Computed values

compound & symmetry & functional & result \\
\hline
HoPt3 & Pm-3m & HSE06+D3 & unit cell volume (Z = 1) 64.20 Å³ \\
hexagonal dilithium peroxide & - & HSE06 hybrid DFT & unit cell volume (Z = 2) 64.08 Å³; volume per atom 8.010 Å³ \\
GaTaO4 & C2/m & HSE06 hybrid DFT & unit cell volume 298.1 Å³; number of atoms in the cell 24 \\
SiO2 & P6422 & MACE-MPA-0 (machine-learned potential) & unit cell volume (9 atoms) 125.9 Å³ \\